DFT results

Ge7Si in Pmm2, #25
functional: PBEsol
unit cell volume: 180.6 Å³
number of atoms in the cell: 8

Rh3Al4 in R-3m
functional: r2SCAN
volume of the unit cell (hexagonal axes): 306.8 Å³
number of formula units Z: 3
volume per atom: 14.61 Å³

tellurium in P21, #4
functional: rev-vdW-DF2
conventional cell volume (4 atoms): 145.7 Å³

Ni2Sb3Te in P21, #4
functional: r2SCAN
volume of the unit cell: 250.0 Å³
number of formula units Z: 2

VSn2 in P6222
functional: r2SCAN
remark: doubtful
unit cell volume (9 atoms): 177.3 Å³

NaSbO2 in C2/c
functional: LDA
cell volume: 230.1 Å³
number of atoms in the cell: 16
volume per atom: 14.38 Å³

hexagonal vanadium disilicide
functional: PBEsol
cell volume V: 112.1 Å³
number of formula units Z: 3

CsRbZn2Br6 in P-6m2, #187
functional: PET-OMat-S (machine-learned potential)
cell volume: 333.4 Å³
number of atoms in the cell: 10

cubic inverse perovskite Ca3GeO
functional: HSE06
cell volume: 104.9 Å³
number of atoms in the cell: 5

NaCdClBr2 in P21/m, #11
functional: MACE-MPA-0 (machine-learned potential)
volume of the unit cell: 296.8 Å³
number of atoms in the cell: 10
volume per atom: 29.68 Å³

aluminium nitride
functional: PW91
conventional cell volume (4 atoms): 42.69 Å³
volume per atom: 10.67 Å³

Bi2PtO4 in P4/ncc, #130
functional: r2SCAN
conventional cell volume (28 atoms): 451.9 Å³
volume per atom: 16.14 Å³

Ga2Sn2S5 in Pna21, #33
functional: AM05
unit-cell volume: 852.1 Å³
number of atoms in the cell: 36
volume per atom: 23.67 Å³

SrCu2Al9 in P6/mmm, #191
functional: r2SCAN
unit cell volume (Z = 1): 217.9 Å³

SnSSe in Cm
functional: PET-MAD-S 1.6+D3(BJ) (machine-learned potential)
unit cell volume: 441.9 Å³
number of formula units Z: 6

low kalsilite (KAlSiO4)
functional: PET-OMat-S (machine-learned potential)
unit cell volume (14 atoms): 209.5 Å³
volume per atom: 14.97 Å³

NiB4 in R-3m, #166
functional: PET-OMat-S (machine-learned potential)
unit cell volume (hexagonal axes, Z = 3): 109.4 Å³
volume per atom: 7.296 Å³

Ge4Te3Se in R3m
functional: PBEsol
unit cell volume (hexagonal axes): 608.4 Å³
number of formula units Z: 3

Ti2Pd2Cu2InAl in P-4m2, #115
functional: HSE06
conventional cell volume (8 atoms): 120.1 Å³
volume per atom: 15.01 Å³

TaFeBi in F-43m, #216
functional: PBEsol
unit cell volume: 216.8 Å³
number of formula units Z: 4

Cu2Sc2STe3 in C2, #5
functional: LDA
cell volume V: 346.0 Å³
number of atoms in the cell: 16

SnGe3Si8 in P3m1
functional: r2SCAN
unit cell volume (12 atoms): 262.1 Å³
volume per atom: 21.84 Å³

Ga2Al2B3Sb7 in I-4m2, #119
functional: LDA
unit cell volume: 650.1 Å³
number of formula units Z: 2
volume per atom: 23.22 Å³

W3Mo2 in Fmmm, #69
functional: PBEsol
unit-cell volume: 310.9 Å³
number of formula units Z: 4

FeGa2S4 in P-42m
functional: r2SCAN
remark: not the ground state
unit-cell volume: 146.4 Å³
number of atoms in the cell: 7
volume per atom: 20.91 Å³

Pd4Zn2CdSn in P4/mmm, #123
functional: GAM
unit-cell volume: 133.9 Å³
number of atoms in the cell: 8
volume per atom: 16.73 Å³

Ba2TaMnO6 in Fm-3m, #225
functional: PET-OMat-S (machine-learned potential)
remark: not the ground state
volume of the unit cell: 554.4 Å³
number of formula units Z: 4
volume per atom: 13.86 Å³

TaAu4 in I4/m
functional: HSE06
cell volume: 172.5 Å³
number of atoms in the cell: 10

HgCd5S4Te2 in R3, #146
functional: HSE06
cell volume (hexagonal axes): 1029 Å³
number of atoms in the cell: 36

Zr2Zn3Al in Pmm2, #25
functional: PBEsol
cell volume: 101.1 Å³
number of formula units Z: 1

Pa2Fe3Co in Pmna, #53
functional: r2SCAN
unit-cell volume (12 atoms): 183.5 Å³
volume per atom: 15.29 Å³

FeCoNi in P3m1, #156
functional: PET-OMat-S (machine-learned potential)
volume of the unit cell (Z = 1): 33.27 Å³
volume per atom: 11.09 Å³